DFT results

[r2SCAN+rVV10] BaSn2O2(OH)2 (P2_1/m): unit cell volume = 293.4 Å³, number of formula units Z = 2, volume per atom = 16.30 Å³
[GFN1-xTB (tight binding)] TaSi3C4 (P3m1): volume of the unit cell (8 atoms) = 95.41 Å³
[PET-OMAD-S (machine-learned potential)] β-LiAl (Fd-3m): cell volume (16 atoms) = 252.2 Å³
[DFT-r2SCAN] GaTi2SiN5 (C2221): unit cell volume = 371.5 Å³, number of atoms in the cell = 36
[r2SCAN+rVV10] ScHfSb (I4/mmm): unit cell volume = 269.3 Å³, number of formula units Z = 4, volume per atom = 22.44 Å³
[DFT-r2SCAN] Hf3Mo3As2P (P-62m): unit cell volume = 147.0 Å³, number of atoms in the cell = 9
[MACE-MPA-0 (machine-learned potential)] Co7RhNi2 (P3m1): volume of the unit cell (10 atoms) = 113.9 Å³
[r2SCAN+U] Sr4Y2Fe6O15 (Fmm2): volume of the conventional unit cell = 1398 Å³, number of formula units Z = 4, volume per atom = 12.94 Å³
[DFT-r2SCAN] Pu5AgHg2 (P2/m): unit cell volume (Z = 1) = 211.8 Å³
[DFT (LDA)] TlAgTe2 (I-4m2): unit cell volume (8 atoms) = 214.7 Å³
[DFT-r2SCAN] Zr2BS (P6_3/mmc): unit-cell volume (8 atoms) = 132.5 Å³
[DFT-r2SCAN] Ag5Te4 (P-1): unit cell volume (9 atoms) = 221.3 Å³, volume per atom = 24.59 Å³
[SevenNet-l3i5 (machine-learned potential)] MgZnS2 (P-4m2): volume of the unit cell = 86.61 Å³, number of atoms in the cell = 4, volume per atom = 21.65 Å³
[PET-MAD-S 1.6+D3(BJ) (machine-learned potential)] H2SeO3 (P1): conventional cell volume (12 atoms) = 129.3 Å³, volume per atom = 10.77 Å³
[MACE-MPA-0 (machine-learned potential)] La2MnHfO6 (P4/mmm): unit cell volume (10 atoms) = 135.5 Å³, volume per atom = 13.55 Å³
[DFT-HSE06] ScAgSe2 (P2_12_12_1): unit cell volume (16 atoms) = 358.9 Å³
[DFT-PBEsol] SrY4Se5 (C2/m): unit cell volume (20 atoms) = 481.2 Å³
[r2SCAN+rVV10] LaAuO (Pnma): unit-cell volume = 228.8 Å³, number of formula units Z = 4
[DFT-r2SCAN] NbTi4Mo5 (P4/mmm): cell volume (Z = 1) = 159.2 Å³
[DFT-PBEsol] CdZn2Te3 (I-4m2): volume of the unit cell = 359.2 Å³, number of formula units Z = 2
[r2SCAN+U] Ba2FeTaO6 (Fm-3m): unit-cell volume (40 atoms) = 535.2 Å³
[PET-MAD-S 1.6 (machine-learned potential)] K6SbBi (P-6m2): volume of the unit cell = 353.3 Å³, number of formula units Z = 1
[PET-OMAD-S (machine-learned potential)] SbIn2P3 (P-6m2): conventional cell volume = 126.7 Å³, number of formula units Z = 1
[r2SCAN+SOC] La8AgAuAl2 (I4/mmm): unit cell volume (Z = 2) = 720.4 Å³
[DFT (LDA)] HfPdCu4 (F-43m): unit cell volume = 303.4 Å³, number of formula units Z = 4
[PBE+U] BaVGe3O9 (P-6c2): unit cell volume = 419.2 Å³, number of formula units Z = 2
[DFT-HSE06] CaSnO3 (Cmcm): cell volume V (20 atoms) = 243.4 Å³
[SevenNet-l3i5 (machine-learned potential)] SrS4 (C2/c): unit cell volume = 462.9 Å³, number of atoms in the cell = 20
[DFT-r2SCAN] Y4Sb2Te3 (P-43m): unit cell volume (9 atoms) = 370.1 Å³
[DFT-PBEsol] Na2TaNbO6 (R3): conventional cell volume (hexagonal axes) = 356.7 Å³, number of atoms in the cell = 30
[r2SCAN+D3(BJ)] NbSn2S6 (R-3): volume of the unit cell (hexagonal axes, Z = 3) = 607.8 Å³
[DFT-PBEsol] CoTiAl3 (P3m1): unit cell volume = 77.30 Å³, number of atoms in the cell = 5, volume per atom = 15.46 Å³